Y2GaSbO7 (Imma) | r²SCAN | rms displacement along one axis at 0 K (Y): 0.038 Å | rms displacement along one axis at 0 K (Ga): 0.035 Å | rms displacement along one axis at 0 K (Sb): 0.027 Å | rms displacement along one axis at 0 K (O): 0.053 Å
Mg4Zn2In (R-3m) | r²SCAN | mean interband ε2 from 800 to 2500 nm: 56
CaMgAg4Al2 (R-3m) | r²SCAN | mean Bader basin volume (Ca): 13.8 Å³ | mean Bader basin volume (Mg): 5.7 Å³ | mean Bader basin volume (Ag): 25.5 Å³ | mean Bader basin volume (Al): 15.3 Å³
La2GdSi2 (P4/mbm), (101) surface plane | r²SCAN | work function: 3.02 eV
non-crystalline TaSiOx (Ta:Si = 67:33) | r2SCAN+rVV10 (remark: a learned potential made the glass) | electronic dielectric constant: 3.48 | static dielectric constant: 11.6
Pb2O3(10-2) covered by Ti3Al(10-10) | r2SCAN+rVV10 | shortest distance across: 1.79 Å | interface dipole: -0.801 eV
AgCuInGaTe4 (I-4) | r2SCAN+rVV10 | shear modulus: 20 GPa | Young's modulus: 52 GPa
Pb4Ge7C5 (Pm) | PET-OMat-S (machine-learned potential) | volume: 20.3 Å³/atom
CaCuBN (P4/nmm) | r²SCAN | volume: 12.2 Å³/atom
CaZn2 (P63/mmc), Mg-on-Zn substitution (6-fold site), sublattice concentration 1/24 | r2SCAN+SOC | density of states within about 0.4 eV of the Fermi level: 0.439 states/eV per atom
Y4Sn2Sb (I-42d) | r²SCAN | Curie temperature: 113 K | mean field temperature: 129 K | Curie Weiss temperature: 129 K | magnon bandwidth: 378 meV
K3RaI4 (P63/mmc) | r2SCAN+rVV10 | mean Bader basin volume (K): 22.6 Å³ | mean Bader basin volume (Ra): 44.5 Å³ | mean Bader basin volume (I): 59.6 Å³